Calculated properties

compound & theory & result \\
\hline
film of tetragonal CoGa₃(111) on c-BN(111)B & r2SCAN+rVV10 & closest atomic contact across the interface 1.93 angstrom; interface dipole -0.487 eV \\
film of sulvanite-type Cu₃TaTe₄(110) on spinel ZnCr₂O₄(110) & r2SCAN+rVV10 & closest atomic contact across the interface 1.98 angstrom \\
film of tetragonal Y₂Ge₂O₇(001) on SiO₂(001) [P4₁2₁2] & r2SCAN+rVV10 & closest atomic contact across the interface 1.58 angstrom \\
film of orthorhombic PdGe(101) on zinc-blende AlSb(100) & r2SCAN+rVV10 & closest atomic contact across the interface 2.46 angstrom \\
film of TiSi₂(001) [Fddd] on tetragonal CsN₃(110) & r2SCAN+rVV10 & closest atomic contact across the interface 2.05 angstrom; interface dipole 2.73 eV \\
film of cubic NiAl(111) on orthorhombic TaVO₅(010) & r2SCAN+rVV10 & closest atomic contact across the interface 1.75 angstrom; interface dipole -1.90 eV \\
film of fcc Au(111) on orthorhombic Ca₂Ge(100) & r2SCAN+rVV10 & closest atomic contact across the interface 2.57 angstrom; interface dipole 2.81 eV \\
film of oP₁₀-CrB₄(101) on tetragonal AlGaAs₂(001) [zincblende (100)] & r2SCAN+rVV10 & closest atomic contact across the interface 2.13 angstrom; interface dipole 1.07 eV \\
film of hexagonal Pt₂Si₃(101̄0) on cubic AgCl(100) & r2SCAN+rVV10 & closest atomic contact across the interface 2.12 angstrom; interface dipole -0.65 eV \\
film of rhombohedral PdCoO₂(0001) on α-SnWO₄(100), coincidence cell 2 & r2SCAN+rVV10 & closest atomic contact across the interface 2.01 angstrom; interface dipole -0.532 eV \\
film of chalcopyrite MgGeP₂(001) on tetragonal AlInAs₂(001) [zincblende (100)] & r2SCAN+rVV10 & minimum atom–atom separation across the interface 2.39 angstrom \\
film of fcc Cu(110) on orthorhombic AlGaN₂(100) [wurtzite (11-20)], coincidence cell 3 & r2SCAN+rVV10 & closest atomic contact across the interface 1.98 angstrom; interface dipole -0.132 eV \\
Fm-3m VH2(111) on Pm-3m Sr3BiN(110) & r2SCAN+rVV10 & closest atomic contact across the interface 2.55 angstrom; interface dipole 2.41 eV \\
film of tetragonal Zr₉S₂(110) on hexagonal WSe₂(0001) & r2SCAN+rVV10 & closest atomic contact across the interface 2.64 angstrom; interface dipole -0.85 eV \\
film of orthorhombic Y₃Ge₄(001) on trigonal MgAl₂C₂(101̄1) & r2SCAN+rVV10 & closest atomic contact across the interface 2.55 angstrom; interface dipole -0.05 eV \\
film of tetragonal Sn(100) on cubic SrTiO₃(100) & r2SCAN+rVV10 & closest atomic contact across the interface 2.23 angstrom; interface dipole 2.40 eV \\
film of tetragonal PbClF(001) on cubic SrZrO₃(100) & r2SCAN+rVV10 & closest atomic contact across the interface 2.80 angstrom; interface dipole 1.84 eV \\
I41md TaP(001) on P42/mnm ZnSb2O6(100) & r2SCAN+rVV10 & closest atomic contact across the interface 1.81 angstrom; interface dipole -1.47 eV \\
P6/mmm LaCu2(10-10) on I4/mmm Bi2O2Te(101) & r2SCAN+rVV10 & closest atomic contact across the interface 2.24 angstrom \\
film of WC-type MoP(0001) on trigonal SiO₂(101̄0) & r2SCAN+rVV10 & closest atomic contact across the interface 1.96 angstrom \\
film of L21 Co₂MnAl(100) on tetragonal BiOCl(001) & r2SCAN+rVV10 & closest atomic contact across the interface 2.38 angstrom \\
C2/c Pd5B2(201) on I-42m Zr3GeO8(103) & r2SCAN+rVV10 & closest atomic contact across the interface 1.33 angstrom; interface dipole -0.01 eV \\
film of fcc Au(110) on cubic ZnSe(110) & r2SCAN+rVV10 & closest atomic contact across the interface 2.55 angstrom; interface dipole 0.06 eV \\
film of tetragonal Nb₃B₂(111) on tetragonal NbAs(001) & r2SCAN+rVV10 & closest atomic contact across the interface 2.08 angstrom \\